Computed values

We ran DFT-r2SCAN on TiIn2 (No. 141) and found that its atomic volume is 20.2 Å³ per atom.
When gold is calculated with revPBE+D3, the cell parameter a is 4.078 Å. In experiments on it, a = 4.078 Å (fcc, 298 K).
When As on Se's site in TlPt2Se3 (P-3m1) is calculated with r2SCAN with HSE06 band edges, the luminescence band width at 300 K for capture of an electron by the defect with charge 0 is 0.17 eV.
When substitutional Pr on the Mg site (Pr_Mg) in normal spinel magnesium orthotitanate is calculated with r2SCAN with HSE06 band edges (remark: further charges may be stable), the number of unpaired electrons outside 4f shells in charge state +1 is 0.00 and the number of unpaired electrons outside 4f shells in charge state 0 is 1.
We ran DFT-r2SCAN on ZrNbAu2Ge4 (P4mm) and found that its electric field gradient V_zz at Zr is 2.19 ×10²¹ V/m², its η of the EFG at Zr is 0.00, its magnitude of e²qQ/h at the Zr site is 9.31 MHz, its highest ν_NQR(Zr) is 2.79 MHz, its electric field gradient V_zz at Nb is -2.78 ×10²¹ V/m² and its η of the EFG at Nb is 0.00.
We ran DFT-r2SCAN on Nb4GaB (No. 124) and found that its nearest-neighbour Nb–B distance is 2.44 Å and its shortest Ga–Ga distance is 2.53 Å.
When Sr5Ge2N6 (No. 15) is calculated with r2SCAN shifted to the HSE06 gap, the calculated absorption edge offset above E_g is 0.43 eV, the direct absorption edge (α = 10 μm⁻¹) is 3.68 eV, the direct-transition absorption coefficient α(589 nm) is 0.00 per μm and the theoretical maximum power conversion efficiency of a 0.5 μm thick solar cell from direct absorption is 4.5 %.
We ran r2SCAN+SOC on Cd2ZnTe3 (P3m1) and found that its calculated lowest direct band-gap energy E_dir is 0.899 eV.
When substitutional F on the O site (F_O) in Ba4Sb6O19 (No. 197) (site 2a at 0 0 0) is calculated with DFT-HSE06 (remark: further charges may be stable), the charge-state transition level (+/0) referenced to the VBM is 2.73 eV and the charge-state transition level (+/0) under the CBM is 0.05 eV.
When Ti5P2Te4 (No. 166) is calculated with r2SCAN+rVV10, the PDOS(E_F) of titanium 3d orbitals per eV per atom of Ti is 0.62, the PDOS(E_F) of phosphorus 3p orbitals per eV per atom of P is 0.036, the PDOS(E_F) of tellurium 5s orbitals per eV per atom of Te is 0.007 and the PDOS(E_F) of tellurium 5p orbitals per eV per atom of Te is 0.10.
We ran DFT-r2SCAN on strontium yttrium oxide (No. 62) and found that its E_form is -3.63 eV/atom.
When YAl3N4 (Cm) is calculated with a fit to the RPA's screening (on r2SCAN's bands), the screening parameter μ is 1.36 Å⁻¹.
When Li2Cu3SbO8 (No. 148) is calculated with DFT-r2SCAN, the electric field gradient V_zz at Li is 0.106 ×10²¹ V/m², the η of the EFG at Li is 0.00, the magnitude of e²qQ/h at the Li site is 0.102 MHz, the highest ν_NQR(Li) is 0.051 MHz, the electric field gradient V_zz at Cu is -16.8 ×10²¹ V/m² and the η of the EFG at Cu is 0.03.
When Au3Hg2 (No. 139) is calculated with DFT-r2SCAN, the lowest zone-center optical phonon frequency (negative if imaginary) is 12.60 cm⁻¹.
When zinc uranate (No. 65) is calculated with DFT-r2SCAN, the volumetric mass density is 8.13 g/cm3, the energy above the convex hull of competing phases is -4 meV atom⁻¹ and the cohesive energy of the solid is 5.76 eV/atom.
We ran DFT-PBEsol on CrRh2Sn (No. 139) and found that its E_form is -0.31 eV/atom.